Calculated properties

Cu7Sn in Fm-3m was studied in HSE12, where its volume of the unit cell (32 atoms) equals 424.3 Å³ and its volume per atom equals 13.26 Å³.
Within r2SCAN+U, rhombohedral CaNi(CO$_3$)$_2$ in R$\bar{3}$ is found to have a unit cell volume (hexagonal axes, 30 atoms) of 315.6 Å³.
Within MS-PBEl, Zr3Rh2Pt in P4/mmm is found to have a cell volume V of 107.7 Å³, a number of atoms in the cell of 6 and a volume per atom of 17.95 Å³.
orthorhombic NiVTe$_2$ in Pmna was studied in r2SCAN+rVV10, where its unit cell volume (Z = 4) equals 350.2 Å³.
Within rVV10, triclinic C$_{20}$H$_{16}$Br$_2$ in P$\bar{1}$ is found to have a unit cell volume of 388.6 Å³ and a number of formula units Z of 1.
Within WC, hexagonal ZrZn$_2$ in P6$_3$/mmc is found to have a unit-cell volume of 97.79 Å³ and a number of atoms in the cell of 6.
Within r2SCAN+rVV10, HfZrO in P3m1 is found to have a cell volume V of 46.63 Å³ and a number of formula units Z of 1.
Within PET-OMat-S (machine-learned potential), Ga5P2As3 in Imm2 is found to have a cell volume of 451.5 Å³, a number of formula units Z of 2 and a volume per atom of 22.58 Å³.
trigonal Tl$_2$Ga$_2$Se$_3$Te in P3m1 was studied in MACE-MPA-0+D3(BJ) (machine-learned potential), where its cell volume V equals 222.6 Å³ and its number of formula units Z equals 1.
Within r2SCAN+rVV10, orthorhombic Ba$_2$AuAs$_3$ in Fmmm is found to have a unit cell volume of 1345 Å³ and a number of formula units Z of 8.
Within PBEsol, monoclinic RbTlCu$_4$Cl$_4$I$_2$ in Pm is found to have a cell volume V of 302.1 Å³ and a number of atoms in the cell of 12.
double perovskite Ba$_2$NiMoO$_6$ in Fm$\bar{3}$m was studied in r2SCAN+U, where its cell volume V (40 atoms) equals 525.2 Å³.
AlB2-type ScB$_2$ was studied in LDA, where its unit-cell volume equals 28.79 Å³ and its number of formula units Z equals 1.
Within r2SCAN+U, triclinic YAg$_8$Mn$_7$F$_{48}$ in P1 is found to have a cell volume V (Z = 1) of 835.2 Å³.
Within r2SCAN, VCrAl in C2/m is found to have a unit-cell volume of 169.4 Å³ and a number of formula units Z of 4.
monoclinic Sc$_2$TaN$_3$ in C2/m was studied in r2SCAN, where its conventional cell volume equals 262.3 Å³ and its number of atoms in the cell equals 24.
Within LDA, orthorhombic TiHfSi$_2$ in Pmmm is found to have a conventional cell volume of 61.00 Å³, a number of formula units Z of 1 and a volume per atom of 15.25 Å³.
Within SCAN, hexagonal KZnP in P$\bar{6}$m2 is found to have a volume of the conventional unit cell of 71.91 Å³ and a number of atoms in the cell of 3.
Within r2SCAN, SmAg₃(PO₄)₃ in Fm3̄c is found to have a unit cell volume of 2096 Å³, a number of formula units Z of 8 and a volume per atom of 13.79 Å³.
Within vdW-DF2, tetragonal Hg$_2$ZnSTe$_2$ in I$\bar{4}$m2 is found to have a volume of the unit cell (Z = 2) of 386.6 Å³.
Within vdW-DF, trigonal MoSTe in P$\bar{3}$m1 is found to have a volume of the conventional unit cell (6 atoms) of 146.3 Å³.
orthorhombic YNbO$_4$ in Cmmm was studied in PBE, where its unit-cell volume equals 160.7 Å³ and its number of formula units Z equals 2.
tetragonal Nb$_3$Tc$_2$ in P4/mmm was studied in r2SCAN, where its volume of the conventional unit cell equals 164.1 Å³, its number of formula units Z equals 2 and its volume per atom equals 16.41 Å³.
TaWMoRu in F-43m was studied in MACE-MPA-0 (machine-learned potential), where its unit cell volume (16 atoms) equals 254.2 Å³.